{"formula": "RhFe₂Mn", "sg": "I4̄m2, #119", "xc": "r2SCAN", "magnetic moment at the Mn site [Bohr magnetons]": -3.66, "magnetic moment at the Rh site [Bohr magnetons]": 0.39}
{"formula": "GaHfRh₂", "sg": "Fm3̄m, #225", "xc": "r2SCAN", "magnetic moment at the Rh site [Bohr magnetons]": 0.19}